Simulation summary

## Ca3Cl2Cu2O4 (I4/mmm)
PBE results
unit cell volume (22 atoms): 330.2 Å³

## GaIn5P6 (Pm)
PBE results
unit cell volume (Z = 1): 304.9 Å³

## Al5CoCr (P4/mmm)
r²SCAN results
unit cell volume (7 atoms): 103.7 Å³

## CaLi4Mg4 (I4/mmm)
r²SCAN results
unit cell volume: 418.0 Å³
number of atoms in the cell: 18

## La6N4SSe (C2/m)
HISS results
unit cell volume: 501.2 Å³
number of formula units Z: 2

## Br4Cs2Mg (Fd-3m)
r²SCAN results
unit cell volume (56 atoms): 2440 Å³
volume per atom: 43.58 Å³

## BiGa5P2Sb2 (R3m)
PBEsol results
unit cell volume (hexagonal axes): 768.5 Å³
number of formula units Z: 3

## Ge3Si11 (Imm2)
SevenNet-l3i5 (machine-learned potential) results
unit cell volume: 590.4 Å³
number of formula units Z: 2
volume per atom: 21.08 Å³

## F8MgMo (P2/c)
r2SCAN+rVV10 results
unit cell volume: 1028 Å³
number of formula units Z: 8

## CsMo3O9 (C2/m)
r2SCAN+rVV10 results
unit cell volume: 774.3 Å³
number of formula units Z: 4

## HfSb2Sr (R-3m)
MACE-MPA-0 (machine-learned potential) results
unit cell volume (hexagonal axes, 12 atoms): 363.7 Å³

## Mg3O7Ru2 (Cmc21)
r²SCAN results
unit cell volume: 493.4 Å³
number of formula units Z: 4

## HfIr3 (Pm-3m)
PBEsol results
unit cell volume (Z = 1): 60.40 Å³
volume per atom: 15.10 Å³

## ordered La2P0.5Sb0.5Bi (P2/m)
r2SCAN+D3(BJ) results
unit cell volume (8 atoms): 268.9 Å³

## CdMg2S4Zn (I-4)
r²SCAN results
unit cell volume: 359.9 Å³
number of formula units Z: 2

## Ge7S2Se2Te3 (R-3m)
MACE-MPA-0 (machine-learned potential) results
unit cell volume (hexagonal axes, 42 atoms): 994.8 Å³

## HoRhSi (Pnma)
r²SCAN results
unit cell volume (12 atoms): 211.8 Å³
volume per atom: 17.65 Å³

## As2CsIrRu (I-4m2)
r²SCAN results
unit cell volume: 243.5 Å³
number of formula units Z: 2

## AgAl4CoNiPt (Pmmm)
LDA results
unit cell volume: 102.9 Å³
number of atoms in the cell: 8
volume per atom: 12.86 Å³

## Ac4SeS3Br4 (I-42m)
r²SCAN results
unit cell volume: 785.9 Å³
number of formula units Z: 2
volume per atom: 32.75 Å³

## Ca2P (Pnnm)
r²SCAN results
unit cell volume: 192.7 Å³
number of atoms in the cell: 6

## AuO2 (Fmmm)
r2SCAN+rVV10 results
unit cell volume (Z = 4): 187.5 Å³

## CdSO4 (Cmcm)
PET-MAD-S 1.6 (machine-learned potential) results
unit cell volume (24 atoms): 292.4 Å³

## Ga2KNb6Sb4Sn2 (P6/mmm)
r2SCAN+rVV10 results
unit cell volume (15 atoms): 384.6 Å³

## Cd3CaO4 (Cmmm)
PBEsol results
unit cell volume: 210.2 Å³
number of formula units Z: 2

## LiMgH3 (Cmcm)
r²SCAN results
unit cell volume (Z = 4): 186.4 Å³

## CuAu-I ordered In0.5Ga0.5As (P-4m2)
SevenNet-l3i5 (machine-learned potential) results
unit cell volume: 106.8 Å³
number of atoms in the cell: 4

## orthorhombic inverse perovskite OSiSr3
r²SCAN results
unit cell volume: 515.6 Å³
number of atoms in the cell: 20

## BaGa3Ru (Cm)
r²SCAN results
unit cell volume (20 atoms): 448.4 Å³

## Si4TaTi2V (Pmmm)
vdW-DF results
unit cell volume: 122.1 Å³
number of atoms in the cell: 8

## Re7CN2 (P-6m2)
r²SCAN results
unit cell volume: 122.9 Å³
number of atoms in the cell: 10

## Ba2LaO6Sb (R-3)
LDA results
unit cell volume (hexagonal axes, 30 atoms): 465.8 Å³